## CoSnF₆·6H₂O (#2)
r²SCAN+U+rVV10 results
ΔE_hull: 0.0 meV atom⁻¹
density: 2.47 g/cm³
ΔEf with SOC: -1.569 eV per atom

## RaSrAl4O8 (Imm2)
r²SCAN results
ΔE_hull: 0.0 meV atom⁻¹
cohesive energy of the solid: 6.21 eV per atom
density: 4.63 g/cm³
ΔEf with SOC: -3.323 eV per atom